First-principles data

1. Ca2Pd6Ge (C2/m): DFT-r2SCAN average Bader volume per Ca atom 13.0 Å³, average Bader volume per Pd atom 20.2 Å³, average Bader volume per Ge atom 14.8 Å³
2. As2Te5 (C2/m): r²SCAN+rVV10 average Bader volume per As atom 22.9 Å³, average Bader volume per Te atom 34.4 Å³